Simulation summary

| Crystal | Space group | Case | Theory | Remark | Result |
|---|---|---|---|---|---|
| monoclinic ZrO2 | P21/c | Al on Zr's site next to a vacancy of O | r2SCAN meta-GGA | - | E(1+/2+) - E_VBM 0.06 eV; E(0/1+) - E_VBM 3.44 eV; E(1-/0) - E_VBM 3.81 eV |
| TiVP2 | #164 | - | r2SCAN meta-GGA | - | ε′(633 nm) 2.6; absorptive part ε2 of the complex permittivity for 633 nm light 17 |
| Ti2WB6 | #191 | - | r2SCAN meta-GGA | - | ε2 at 3 eV excluding the intraband (Drude) term 12; ε2 at 5 eV excluding the intraband (Drude) term 8.7 |
| PtPbPO6 | #149 | - | GGA-PBEsol | - | bulk modulus 84 GPa |
| double perovskite strontium magnesium molybdate | #87 | vacancy on the Mo sublattice (VMo) | r2SCAN with HSE06 band edges | further charges may be stable | number of unpaired spins in charge state +4 0.00; number of unpaired spins in charge state +3 1; number of unpaired spins in charge state +2 0.00; number of unpaired spins in charge state -2 0.00; number of unpaired spins in charge state -6 0.00 |
| CsZnAlAs2 | Cmme | - | r2SCAN+rVV10 shifted to the HSE06 gap | - | calculated optical absorption onset relative to Eg 0.90 eV; absorption threshold for vertical transitions at α = 10 μm⁻¹ 2.76 eV; optical absorption coefficient for vertical transitions at a wavelength of 589 nm 0.13 per μm; theoretical maximum power conversion efficiency of a 0.5 μm thick solar cell from direct absorption 9.8 % |
| FeCo6 | #166 | - | r2SCAN meta-GGA | - | magnetization 2.16 T; spin polarization of the density of states at the Fermi level -73 % |
| AlCrO3 | #148 | - | r2SCAN+U and HSE06 | - | band center of the strongest IR absorption 545 cm^-1; integrated IR intensity (strongest peak) 1759 km/mol; total IR intensity 4211 km/mol; highest polar longitudinal optical phonon frequency 824 cm^-1 |
| VRuAs | #62 | - | r2SCAN meta-GGA | - | largest magnetic moment from the spin density integrated over an atomic sphere 1.82 Bohr magnetons; splitting between spin-up and spin-down bands averaged over the top 1 eV of filled states 0.038 eV; mean spin splitting ⟨ΔEs⟩ of the empty bands (lowest 1 eV) 0.059 eV; energy difference E_non-AM − EAM between the most stable non-altermagnetic and altermagnetic orders 22 meV per magnetic atom |
| TiGe2 on CdS(000-1) | - | - | r2SCAN with HSE06 band edges | this method failed a lab check: a barrier's change between two contacts on one III–V crystal; this method failed a lab check: a barrier's change between two nitrides or other such compounds on Si or Ge | ΦBn 0.0809 eV; ΦBp 2.08 eV |
| MgGaAlTe3Se | P1 | holes | r2SCAN+SOC | - | maximum power factor per unit relaxation time (PF/τ) at 300 K 12 ×10¹⁰ W/(m K² s); maximum power factor per unit relaxation time (PF/τ) at 600 K 29 ×10¹⁰ W/(m K² s); maximum power factor per unit relaxation time (PF/τ) at 900 K 39 ×10¹⁰ W/(m K² s) |
| Ra2NiSb2 | C2/m | - | r2SCAN+rVV10 | - | N(EF) with SOC 0.68 per eV per atom |